DFT results

- C24H16Cd2N14O6 (P-1): r2SCAN+rVV10 shifted to the HSE06 gap refractive index in the long-wavelength limit 1.89, high-frequency dielectric constant ε_∞ 3.58, n(589 nm) 1.99, Δn (long-wavelength limit) 0.514, refractive-index anisotropy at 589 nm 0.596, Abbe's number 10
- Ca7KO16V8 (C2): HSE06 magnetic moment per atom 0.16 Bohr magnetons per atom
- Cs2I5V (Fmm2): r2SCAN+U+rVV10 average volume per atom 47.0 Å³/atom
- amorphous arsenic-selenium (24 at.% As and 76 at.% Se): r2SCAN+rVV10 (remark: a learned potential made the glass) density 4.33 g cm⁻³
- Ag4F7Li (P1): r2SCAN shifted to the HSE06 gap computed excess of the optical onset over the energy gap 0.01 eV, lowest photon energy with direct absorption coefficient α_dir ≥ 10 μm⁻¹ 1.82 eV, optical absorption coefficient for vertical transitions at a wavelength of 589 nm 34 per μm, theoretical maximum power conversion efficiency of a 0.5 μm thick solar cell from direct absorption 27.8 %
- O5Ru2Zr (Pmn21): r2SCAN average volume per atom 11.7 Å³/atom
- B5N4As (I-4m2): SOGGA average DOS within approximately ±0.2 eV of the Fermi level 0.081 states/eV per atom
- CuIn2 (C2/c): r2SCAN hyperbolic window width 0.00 eV, avg. Im ε_inter for λ from 800 to 2500 nm 31
- Ca2MgPt2In3 (Cm): r2SCAN elastic constant C46 1.9 GPa
- CaMg2Ni9 (R-3m): r2SCAN average volume per atom 13.1 Å³/atom
- CaMg5Se6 (C2/m): r2SCAN + SOC spin-orbit splitting energy Δ_0 of the valence band 0.41 eV, valence-band spin splitting 0.00 meV, α (VB spin splitting) 0.00 eV Å, CB spin splitting 0.00 meV, linear spin-splitting coefficient of the conduction band 0.00 eV Å
- Se4VY (P-1): HSE06 computed energy band gap of an isolated layer 1.86 eV
- rhombohedral Al2O3(01-12)/SnSe(100) (Pnma) junction, fit 2: r2SCAN+rVV10 work of separation W_sep 0.479 J/m^2, shortest interatomic distance across the interface 2.65 angstrom, interface dipole (ID) -0.129 eV
- Co2W (Immm): PBEsol lowest optical-branch frequency at the BZ center (negative for an imaginary mode) 137.2 1/cm
- CrMnTe3 (R-3): r2SCAN+rVV10 N(E_F) 0.28 per eV per atom
- ordered Cr2Se1.5S1.5 (R3): r2SCAN shifted to the HSE06 gap computed excess of the optical onset over the energy gap 0.00 eV, lowest photon energy with direct absorption coefficient α_dir ≥ 10 μm⁻¹ 1.47 eV, optical absorption coefficient for vertical transitions at a wavelength of 589 nm 22 per μm, theoretical maximum power conversion efficiency of a 0.5 μm thick solar cell from direct absorption 32.7 %
- Se6Sn5 (C2/m): r2SCAN+rVV10 Sn–Se nearest-neighbor distance 2.84 angstrom
- ordered Cs0.5Li0.5NH2 (P6222): r2SCAN highest phonon frequency ω_max 3497 1/cm
- LaS3Sc (Pnma): r2SCAN shifted to the HSE06 gap real part of the refractive index for E ∥ a at 589 nm 2.98, real part of the refractive index for E ∥ b at 589 nm 3.05, refractive index at 589 nm for light polarized along c 3.05
- Ag3SnSr2Zn4 (P-4m2): BEEF-vdW average DOS within approximately ±0.4 eV of the Fermi level 0.456 states/eV per atom
- AgF3Zn (R-3c), conduction electrons: r2SCAN + SOC Seebeck coefficient (1e+18 cm⁻³ doping, 600 K) -475 μV K⁻¹, Seebeck coefficient (1e+19 cm⁻³ doping, 600 K) -280 μV K⁻¹, Seebeck coefficient (1e+20 cm⁻³ doping, 600 K) -111 μV K⁻¹
- C5H13N3O3 (P-1): r2SCAN+rVV10 valence-band separation E_v1 − E_v2 0.02 eV
- Mo2B(101) with a Sb(0001) overlayer: r2SCAN+rVV10 work of separation W_sep 1.83 J/m^2, work of adhesion (capped at twice the metal surface energy) 0.60 J/m^2, wetting angle 0 degrees, interfacial distance 1.92 angstrom
- Ba3Rh4In2 (C2/m): r2SCAN avg. Im ε_inter for λ from 800 to 2500 nm 29
- antifluorite Na2S (Fm-3m): HSE06+D3 isotropic shear modulus 20.7 GPa, polycrystalline elastic modulus E 52.2 GPa, isotropic Poisson's ratio 0.257, c11 62.8 GPa, c12 22.3 GPa, c13 22.3 GPa [experiment: C11 81.4 GPa (antifluorite), C12 33.4 GPa (antifluorite)]
- Al2MoSc (Immm): r2SCAN wavelength of the dip in reflectivity 470 nm, reflectivity at the dip 52 %
- F5O2Pb2V (P-1), mobile holes (h⁺): HSE06 + SOC maximum power factor divided by relaxation time at room temperature 9.1 ×10¹⁰ W/(m K² s), maximum power factor divided by relaxation time at 600 K 17 ×10¹⁰ W/(m K² s), maximum power factor divided by relaxation time at 900 K 21 ×10¹⁰ W/(m K² s)
- SrCu5In2 (Immm): r2SCAN unscreened intraband plasma energy 5.70 eV, minimum unscreened plasma energy over polarizations 5.33 eV, lowest plasmon frequency 11.13 eV, −Re(ε)/Im(ε) at a wavelength of 633 nm 1.6, percentage of solar radiation absorbed by an opaque slab 25 %, luminous transmittance T_lum for a 10 nm thin film 39 %
- BiCuIn (F-43m): r2SCAN ratio of absorption cross-section to particle volume for a small sphere suspended in water at wavelengths of 400 to 700 nm 16 μm²/μm³, ratio of absorption cross-section to particle volume for a small sphere suspended in water at wavelengths of 700 to 1350 nm 2.6 μm²/μm³
- MgRh5 (R32), under biaxial strain of +1.2% in the (0001) plane: HSE06 average DOS within approximately ±0.2 eV of the Fermi level 0.927 states/eV per atom, E_strain 4.329 meV atom⁻¹, average in-plane normal stress (+ tensile, − compressive) 4.446 GPa
- O5Se2Zn (Pbcn), O(i) center: r2SCAN with HSE06 band edges (remark: further charges may be stable) number of unpaired electrons per defect of charge 0 0.00, number of unpaired electrons per defect of charge -1 1, number of unpaired electrons per defect of charge -2 0.00
- Au4HfY (P4/mmm): r2SCAN average volume per atom 19.5 Å³/atom